Calculated properties

| Compound | Space group | Functional | Remark | Result |
|---|---|---|---|---|
| Cd6GeTe8 | P-42m, no. 111 | r2SCAN+rVV10 | - | net moment 0.00 μB per formula unit |
| GdPd3 | Pm-3m | r²SCAN | in its own antiferromagnetic order | magnetic moment 0.00 μB/formula unit |
| FeCoMn4O8 | F-43m, no. 216 | r²SCAN | another spin order may be lower | magnetic moment 9.00 μB/formula unit |
| NbCrPt5 | I4/mmm, no. 139 | r²SCAN | the magnetic order is undecided | total magnetic moment 1.65 μB per formula unit |
| BaSrCuO3 | Imm2, no. 44 | r2SCAN+U | - | magnetic moment per formula unit 0.00 μB |
| NbWCo2 | R3m, no. 160 | r²SCAN | - | magnetic moment 0.10 μB/formula unit |
| MgZnVO4 | Imma, no. 74 | HSE | other calculations of this phase find no net moment | magnetic moment 1.00 μB/formula unit |
| Ca3YTe4 | Cmmm | r2SCAN+rVV10 | - | total spin moment 0.00 μB per formula unit |